First-principles data

Boltzmann equation in r2SCAN+U, with O's mass set to 4.9 run on ferropseudobrookite (FeTi2O5), temperature: 300, mass of: O, mass: 4.9 finished: r2SCAN+U BTE mode-averaged phonon linewidth normalized by frequency at 300 K with mass substitution on one element = 2.61 %, interband tunnelling share of the lattice thermal conductivity at 300 K (Boltzmann equation, r²SCAN+U, modified mass for one element) = 3.94 %, 4ph share of the total scattering rate of heat-carrying phonons at 300 K (r2SCAN+U phonon BTE, mass substitution on one element) = 8.7 %, phonon mean free path at 50% cumulative lattice thermal conductivity at 300 K (BTE, r2SCAN+U, one element's mass changed) = 81.5 nm
r²SCAN run on hexagonal HoPdIn [P-62m] finished: stiffness coefficient c11 = 139 GPa, stiffness coefficient c12 = 84.4 GPa, stiffness coefficient c13 = 83.0 GPa, stiffness coefficient c33 = 112 GPa, stiffness coefficient c44 = 46.0 GPa
r²SCAN run on orthorhombic WRuRhIr [Pmmm], 193Ir Mössbauer spectroscopy finished: δIS (Ir, rel. to Ir metal) = 0.96 mm/s
r2SCAN+rVV10 run on monoclinic Tl5AsSe [P21/m] finished: N(EF) including spin-orbit coupling = 0.21 per eV per atom